Calculated properties

r²SCAN run on orthorhombic Gd₁₁Ni₄In₉ intermetallic (space group Cmmm, #65) finished: enthalpy of formation = -0.57 eV/atom
r²SCAN run on La2FeGa2Ge4 (space group I4/mmm) finished: fractional change in magnetic moment per fractional change in volume = 0.76, B = 76.4 GPa